| formula | space group | system | theory | remark | result |
|---|---|---|---|---|---|
| CrCoIr2 | Amm2 | - | r²SCAN | - | DOS at the Fermi level (SOC included) 0.76 per eV per atom; atomisation energy per atom including spin-orbit effects 5.35 eV atom⁻¹ |
| RbV2(PO4)3 | C2 | - | r2SCAN+U | - | formation energy relative to the convex hull 7 meV atom⁻¹; mass density 3.40 g/cc |
| C12H15N5O3 | P-1 | - | HSE06 | - | calculated band gap 3.96 eV |
| Ti2O3 | P-1 | - | r2SCAN+U | - | percent change in lattice parameter a per 1% change in volume 0.06; relative change in lattice constant b (%) for a volume expansion of 1% 0.27; percent change in lattice parameter c per 1% change in volume 0.47 |
| MoO3 | Pc | - | r²SCAN | - | m_e* (⊥ ab) 0.97 m₀; electron effective mass along b 1.4 m₀; electron effective mass along the a axis 1.8 m₀ |
| Hf2Pd2Cu2InAl | P-4m2 | - | r²SCAN | - | DOS at the Fermi level (SOC included) 0.37 per eV per atom |
| Cs5Nb2S4Br9 | Immm | - | r2SCAN+rVV10 | - | second-order elastic constant C11 30.3 GPa; second-order elastic constant C12 8.3 GPa; second-order elastic constant C13 6.2 GPa; second-order elastic constant C22 29.7 GPa; second-order elastic constant C23 14.5 GPa; second-order elastic constant C33 26.4 GPa |
| amorphous As36Ga6Te58 | - | - | r2SCAN+rVV10 | a learned potential made the glass | ρ 5.377 g/cc; Young's modulus 21.495 GPa; average atomic coordination 2.600; mean bond distance 2.649 Å; energy of formation 0.053 eV atom⁻¹ |
| Na3Sr2EuBiSb2 | Amm2 | - | r2SCAN+rVV10 | - | net magnetic moment μ 0.78 μB per atom |
| Fm-3m HfC(100) on I-42d CuAlTe2(001) | - | - | r2SCAN+rVV10 | - | shortest distance across the interface 2.35 Å |
| TaTi2O6 | P42/mnm | Cl atom occupying an O lattice site (site 1 of 2), 1 of 24 replaced | r²SCAN | - | substitution energy E_sub 4.02 eV |
| HfPd2Pt5 | Fmmm | - | r²SCAN | - | bare intraband plasma frequency ħω_p 4.20 eV; lowest unscreened intraband plasma energy over electric-field directions 3.79 eV; localised surface plasmon Q factor (−ε_1/ε_2) for 633 nm light 0.38; solar absorptance at zero transmittance 31 %; T_vis of a 10 nm film 15 %; hyperbolic bandwidth 0.00 eV |
| Co3Ga2Ge | Cmmm | - | GGA-PBEsol | - | electrical resistivity at 300 K 11.0 micro-ohm cm |
| (ClF2)(AsF6) | C2/c | (110) surface | r2SCAN+rVV10 | - | surface energy σ 0.14 J m⁻² |
| ScZnRhO4 | Imma | (100) plane strained biaxially by -0.75% | MACE-MPA-0 (machine-learned potential) | - | cell volume per atom 11.7 Å^3/atom |
| Mg6SnO8 | Fm-3m | (100) surface, ending in Mg2SnO4 over O, from the bulk band edges | HSE06 | - | valence band maximum below the vacuum level 6.51 eV |
| epsilon-Ti2N | P42/mnm | (110) plane strained biaxially by -3% | MACE-MPA-0 (machine-learned potential) | without LO-TO splitting | highest-frequency Γ mode without LO–TO splitting 644 cm-1 |
| Pd0.5Zn0.5Cu | Pm-3m | random alloy | r²SCAN | The cell didn't keep the structure that is given, since its atoms lie 0.38 Å (rms) from their sites and it was strained by 12%, so its values are those of a distorted form | enthalpy of mixing -72.1 meV atom⁻¹; enthalpic interaction parameter -0.577 eV per shared site; mass density 9.66 g/cc; excess volume over the linear Vegard interpolation between end members 2.1 % |
| Zr5Mn4Ir | P4/mmm | - | r²SCAN | - | hyperbolic bandwidth 0.00 eV; mean imaginary dielectric constant ε₂ due to interband transitions at wavelengths of 800 to 2500 nm 39 |
| Pb3TeSe8 | R-3m | - | LDA | - | calculated band gap 0.00 eV |
| Sr5As2P6 | C2/m | - | r2SCAN+SOC | The undoped crystal's own electrons and holes change the coefficient by 10 μV/K or more up to 10¹⁸ per cm³ at 900 K, and the second set's often at heavier doping and lower temperature too. Those values hang on the gap, and on giving electrons and holes the same relaxation time. r2SCAN usually makes a gap too narrow. HSE06 gives these bands a gap of 1.70 eV | intrinsic thermopower at 900 K with a scattering rate proportional to the density of states -431 μV K⁻¹ |
| Y2Pt4CuAs3 | P-4m2 | - | r²SCAN | - | ε″ (interband, 3 eV) 12; ε″ (interband, 5 eV) 7.6 |
| Rb3PrSm2Te6 | C2/m | - | r2SCAN+rVV10 | 4f levels left out | formation energy relative to the convex hull 1 meV atom⁻¹; mass density 5.27 g/cc |
| Pm-3m PrHg(100) on P4/nmm WO3(001) | - | - | r2SCAN+rVV10 with HSE06 band edges | this method failed a lab check: a barrier's change between two metals on one substrate; 4f levels left out | n-SBH -0.989 eV; p-SBH 2.65 eV |
| TlSr2MnO5 | P4/mmm | - | r2SCAN+U | - | nearest-neighbour bond length d(Mn–O) 1.87 Å; nearest-neighbour bond length d(Tl–O) 2.10 Å; nearest-neighbour bond length d(Sr–O) 2.51 Å |
| NaInBr3 | R3 | - | r2SCAN+rVV10 | - | electron mass m* in the basal (ab) plane 1.4 m₀; electron effective mass along the c axis 1.4 m₀ |
| In2Ga2PSb3 | R-3m | - | SevenNet-0 (machine-learned potential) | without LO-TO splitting | highest-frequency Γ mode without LO–TO splitting 146 cm-1 |
| Cs2Ba3Cu2Sb2S10 | C2/m | O atom occupying a S lattice site, 8j site at (0.17, 0.26, 0.23), most favorable growth conditions for the defect | r2SCAN+rVV10 with HSE06 band edges | further charges may be stable | formation energy at the VBM for charge state 0 0.86 eV |
| Ca4P6O19 | P-1 | Y atom occupying a Ca lattice site, 2i site at (0.1, 0.65, 0.33) | HSE06 | - | charge-state transition level (+/−) referenced to the VBM 4.51 eV; charge-state transition level (+/−) under the CBM 2.92 eV |
| Na2Y(CO3)2(OH) | C2/c | - | r2SCAN+rVV10 | - | m_h* along b 17 m₀ |
| epsilon-Cu3Sn | Cmcm | (010) surface | RPBE | on (010), next to Cu and Sn, at a higher saddle than the lowest, with the bond at 1.66 Å | transition-state energy E_TS for dissociative adsorption of O2 with the RPBE functional -0.03 eV |
| NaAgAl2(CO3)2(OH)4 | C2/m | - | r²SCAN | - | cell volume per atom 9.9 Å^3/atom |